Calculated properties

WC predicts that tetragonal Nb3WMo4 (P4/mmm) has a unit-cell volume of 130.1 Å³ and a number of formula units Z of 1. r²SCAN+rVV10 predicts that monoclinic Y2Cr2S5 (P2_1/c) has a unit cell volume (72 atoms) of 1423 Å³ and a volume per atom of 19.77 Å³. r²SCAN gives cubic Ca12Ni6Ga (Im-3) a conventional cell volume of 1007 Å³, a number of formula units Z of 2 and a volume per atom of 26.51 Å³. r²SCAN+U+rVV10 gives monoclinic Na3VCl6 (C2) a volume of the unit cell (20 atoms) of 474.0 Å³. revPBE predicts that AlB2-type lutetium diboride has a unit cell volume (Z = 1) of 34.05 Å³. r²SCAN gives orthorhombic Ta3NbPt4 (Fmm2) a volume of the conventional unit cell of 518.2 Å³ and a number of formula units Z of 4. LDA predicts that trigonal Bi2STeBr2 (P3m1) has a conventional cell volume (6 atoms) of 182.9 Å³. r²SCAN predicts that tetragonal LiRuAl2 (P4/mmm) has a volume of the unit cell of 55.76 Å³ and a number of atoms in the cell of 4. PET-MAD-S 1.6 (machine-learned potential) gives rhombohedral CdAlAsSe (R3m) a cell volume (hexagonal axes) of 305.4 Å³ and a number of formula units Z of 3. HSE06 gives Na2Ti3O7-type lithium trititanate a unit cell volume of 260.4 Å³ and a number of atoms in the cell of 24. r²SCAN gives diamond-cubic Ge (Fd-3m) a volume of the unit cell of 182.8 Å³ and a number of atoms in the cell of 8. PBEsol predicts that Nb2Si3C5 (R3m) has a unit cell volume (hexagonal axes) of 354.3 Å³ and a number of formula units Z of 3. r²SCAN gives rhombohedral BaRa2Sc3Si3H3 (R3) a volume of the unit cell (hexagonal axes) of 913.2 Å³ and a number of formula units Z of 3. WC gives ZnIn2 (I4/mcm) a unit cell volume (Z = 4) of 260.6 Å³ and a volume per atom of 21.72 Å³. PBE predicts that monoclinic Ba3Cd2Sb4 (C2/m) has a cell volume (Z = 2) of 648.8 Å³. r²SCAN+rVV10 predicts that hexagonal Rb3Na3MgS4 (P6_3mc) has a unit cell volume (22 atoms) of 589.4 Å³. PBEsol predicts that monoclinic HfTiZr2Ni2Si6 (Cm) has a cell volume V of 366.4 Å³, a number of formula units Z of 2 and a volume per atom of 15.27 Å³. r²SCAN+rVV10 predicts that PrPt6B2 (P6/mmm) has a unit-cell volume (9 atoms) of 149.4 Å³. r²SCAN predicts that MgWRu2 (P4/mmm) has a unit cell volume (4 atoms) of 59.57 Å³ and a volume per atom of 14.89 Å³. HSEsol gives monoclinic SrCuScSe3 (P2_1/m) a conventional cell volume of 273.2 Å³ and a number of atoms in the cell of 12. HSE06 gives Zr2TiSnO8 (Pmma) a cell volume V of 287.7 Å³ and a number of atoms in the cell of 24. r²SCAN gives hexagonal ThIrIn (P-62m) a unit cell volume (9 atoms) of 204.4 Å³. rev-vdW-DF2 predicts that trigonal TiPt2Se6 (P-3m1) has a cell volume (9 atoms) of 196.2 Å³ and a volume per atom of 21.80 Å³. r²SCAN predicts that hexagonal rubidium nickel tribromide (P6_3/mmc) has a conventional cell volume (Z = 2) of 293.2 Å³. PBEsol predicts that monoclinic MgCdTeS (Pm) has a unit cell volume (8 atoms) of 226.7 Å³. r²SCAN predicts that hexagonal Ti4C2SbP (P-6m2) has a conventional cell volume (Z = 1) of 109.8 Å³. r²SCAN+SOC predicts that trigonal HgCd3S2Te2 (P3m1) has a volume of the unit cell of 240.9 Å³ and a number of atoms in the cell of 8. PBEsol gives trigonal LiLaS2 (P-3m1) a unit cell volume (Z = 1) of 92.01 Å³ and a volume per atom of 23.00 Å³. PBEsol gives B3 beryllium sulphide a volume of the conventional unit cell of 113.2 Å³, a number of atoms in the cell of 8 and a volume per atom of 14.15 Å³. r²SCAN+rVV10 gives wolframite-type MnReO4 (P2/c) a unit-cell volume (12 atoms) of 132.1 Å³. SevenNet-0 (machine-learned potential) predicts that rhombohedral Cs4MgAs2Cl12 (R-3m) has a unit cell volume (hexagonal axes) of 1821 Å³, a number of atoms in the cell of 57 and a volume per atom of 31.94 Å³. r²SCAN predicts that tetragonal BeCdSn2As4 (I-42m) has a volume of the conventional unit cell of 400.8 Å³ and a number of atoms in the cell of 16.